Calculated properties

Sn3SbTe2 (I4mm) by r2SCAN+rVV10 => intraband plasma frequency 4.02 eV, √⟨v_F²⟩ 7.55 ×10⁵ m/s, interconnect figure of merit ρλ 25.0 ×10⁻¹⁶ Ω m², smallest principal plasma frequency 3.01 eV, ωp,max 4.44 eV, product of resistivity and electron mean free path along the most favourable axis 21.2 ×10⁻¹⁶ Ω m²
ordered Mg0.25Zn0.75Te (P-43m, cubic) by HISS => me* 0.14 m₀
K3TaNb2O6(BO3)2 (Cm, monoclinic) by r2SCAN => magnetic moment per atom 0.00 Bohr magnetons per atom
YFeAsO6 (P21/c, monoclinic) by r2SCAN+U+rVV10 (remark: the magnetic order is undecided) => largest atomic magnetic moment 3.75 μB, magnetic polarization J 0.06 T, ferromagnetic stabilization energy relative to the lowest competing magnetic order -167 meV per magnetic atom